[r2SCAN+rVV10] Pb3Zr2TiO9 [P3m1]: volume = 13.8 Å³/atom
[r2SCAN] NbNi5 [Cmmm]: elastic constant C44 = 121 GPa, elastic constant C55 = 123 GPa, elastic constant C66 = 122 GPa
[r2SCAN+rVV10 with HSE06 band edges] alpha-BeI2 [Ibam], Mg on Be's site, in equilibrium with the phases into which the crystal would decompose: charge-state 0 formation energy (EF at the VB maximum) = 0.42 eV, charge-state -1 formation energy (EF at the VB maximum) = 5.41 eV, charge-state -2 formation energy (EF at the VB maximum) = 10.55 eV
[r2SCAN+rVV10 with HSE06 band edges] orthorhombic FeAl3Si2(001)/cubic CuI(100) (remark: this method failed a lab check: a barrier's change between two metals on one substrate): Schottky barrier to the conduction band = 1.84 eV, Schottky barrier to the valence band = 0.714 eV